Calculated properties

SnCdCa in P-62m, compare: structure by BEEF-vdW -> formation energy in BEEF-vdW -0.481 eV per atom, spread of the formation energy over BEEF-vdW's ensemble 0.095 eV per atom, spread of the energy above the lower structure in its try's report 17 meV per atom, share of the ensemble in which it lies below the lower structure in its try's report 46 %